DFT results

Gd8Si4O19 (P21) | r2SCAN | unit cell volume (62 atoms): 825.2 Å³ | volume per atom: 13.31 Å³
Ni9SnSi2 (P4/mmm) | r2SCAN | volume of the unit cell (Z = 1): 133.3 Å³ | volume per atom: 11.11 Å³
Ho3ScN4 (Pm-3m) | SevenNet-l3i5 (machine-learned potential) (remark: not the ground state) | cell volume V: 110.8 Å³ | number of atoms in the cell: 8 | volume per atom: 13.85 Å³
ilmenite-type MgMnO3 | optPBE-vdW (remark: not the ground state) | volume of the unit cell (hexagonal axes, 30 atoms): 297.5 Å³ | volume per atom: 9.917 Å³
Sc3V2Si3 (P63/mcm, no. 193) | r2SCAN | conventional cell volume (Z = 2): 266.2 Å³
TlGaSSe (P3m1, no. 156) | rev-vdW-DF2 | volume of the conventional unit cell: 104.0 Å³ | number of formula units Z: 1
SiGe (P63/mmc) | r2SCAN | volume of the conventional unit cell: 71.08 Å³ | number of atoms in the cell: 4
LaPb2NbO6 (P4/mmm, no. 123) | PBE | unit cell volume: 165.5 Å³ | number of formula units Z: 1 | volume per atom: 16.55 Å³
TiSiC2 (P3m1, no. 156) | LDA | volume of the conventional unit cell: 44.85 Å³ | number of atoms in the cell: 4
Mg2Ge3O8 (C2/m) | r2SCAN | cell volume V: 268.6 Å³ | number of formula units Z: 2 | volume per atom: 10.33 Å³
In4Ga2As3Sb3 (P3m1, no. 156) | PBEsol | unit cell volume (Z = 1): 354.0 Å³ | volume per atom: 29.50 Å³
MoPtGe (Pnma, no. 62) | r2SCAN | volume of the conventional unit cell: 182.5 Å³ | number of atoms in the cell: 12
MgBeZn3Se5 (Imm2, no. 44) | HSE06 | conventional cell volume (20 atoms): 448.1 Å³
LaNi2Sn2 (P4/nmm, no. 129) | PBE | cell volume: 205.9 Å³ | number of atoms in the cell: 10
MnSe (P63/mmc) | r2SCAN (remark: not the ground state; doubtful: it relaxed to a cell whose proportions differ from the given one's by over 8%) | unit-cell volume: 82.75 Å³ | number of formula units Z: 2 | volume per atom: 20.69 Å³
MoCuPt (I4mm) | OFR2 | unit cell volume: 83.38 Å³ | number of formula units Z: 2
Hf3TiV2Ta4C10 (Pm, no. 6) | PBEsol | cell volume V (20 atoms): 215.7 Å³ | volume per atom: 10.79 Å³
TaCu6Ni2 (C2/m, no. 12) | r2SCAN | cell volume: 215.2 Å³ | number of atoms in the cell: 18
Ag5Cu (P4/mmm, no. 123) | r²SCAN+SOC | cell volume V: 97.86 Å³ | number of formula units Z: 1
PbCo3(P2O7)2 (P21/c) | r²SCAN+U | cell volume V: 515.7 Å³ | number of formula units Z: 2
CdNbAu2 (P4/mmm, no. 123) | SevenNet-0 (machine-learned potential) | unit-cell volume: 74.65 Å³ | number of atoms in the cell: 4 | volume per atom: 18.66 Å³
VO (Pmmn) | r²SCAN+U | volume of the unit cell: 40.04 Å³ | number of formula units Z: 2 | volume per atom: 10.01 Å³
hexagonal GeO2 | rigid-ion Morse (force field) | unit-cell volume: 149.6 Å³ | number of atoms in the cell: 9
AuGaSn (F-43m, no. 216) | r2SCAN | unit cell volume: 265.0 Å³ | number of atoms in the cell: 12
Fr5CuO2S (P4/mmm, no. 123) | optPBE-vdW | cell volume (9 atoms): 349.7 Å³
MgZnO2 (Pmc21, no. 26) | r2SCAN | cell volume V: 94.48 Å³ | number of formula units Z: 2
NiCuSb2 (P-3m1, no. 164) | PBEsol | unit cell volume: 71.54 Å³ | number of formula units Z: 1 | volume per atom: 17.88 Å³
Sr2RhZn (P21/m, no. 11) | PET-OMat-S (machine-learned potential) | unit cell volume (8 atoms): 229.9 Å³
PdPtNiTe6 (P312) | AM05 | unit cell volume: 214.6 Å³ | number of formula units Z: 1 | volume per atom: 23.85 Å³
zircon-type BNbO4 | PBE | unit cell volume: 217.5 Å³ | number of formula units Z: 4
Ca (I4/mmm, no. 139) | r2SCAN | conventional cell volume (2 atoms): 86.87 Å³ | volume per atom: 43.44 Å³
Mo (Im-3m) | PBE | volume of the conventional unit cell (2 atoms): 31.50 Å³